DFT results

Formula	Symmetry	Case	Method	Remark	Result
orthorhombic Y3Ge4 (001) deposited on cubic Mg2Ge (111)	-	-	r2SCAN+rVV10 with HSE06 band edges	this method failed a lab check: a barrier's change between two metals on one substrate	Ec − EF at the interface 0.21 eV; EF − Ev at the interface 0.21 eV
tetragonal Ge3SnHf2O9	P4/mmm	at 1.5 GPa	DFT-PBEsol	-	mean atomic volume 13.1 Å³/atom
monoclinic BaPt2Sn2	P21/m	-	DFT-r2SCAN	-	elastic stiffness C11 140 GPa; elastic stiffness C13 70.9 GPa; elastic stiffness C23 71.8 GPa; elastic stiffness C33 120 GPa
monoclinic Ba2GeO2S2	P21/m	-	DFT-HSE06	-	calculated direct gap Eg^dir 4.02 eV; calculated electronic band gap Eg with SOC included 4.01 eV
Sr2PtGa4Sn2	I4/mmm	-	DFT-r2SCAN	-	real permittivity ε′ at 633 nm -3.3; ε″(633 nm) 24
rhombohedral MnSnF6(01-12)	R-3	top layer F, then 2 F	r2SCAN+U	-	occupied surface-state level above the bulk VBM 0.15 eV; scalar surface stress ½ Tr f (positive if tensile) 0.2 N/m
monoclinic Ba3Zn2Ge4	C2/m	-	DFT-r2SCAN	-	elastic stiffness C44 38.5 GPa; elastic stiffness C55 34.5 GPa; elastic stiffness C66 39.5 GPa; elastic stiffness C15 -1.0 GPa; elastic stiffness C25 -1.5 GPa; elastic stiffness C35 -5.5 GPa
rhombohedral AgInSn2Br6	R3	-	DFT-HSE06	-	calculated direct gap Eg^dir 2.39 eV; calculated electronic band gap Eg with SOC included 2.28 eV; calculated minimum direct band gap with spin-orbit coupling 2.28 eV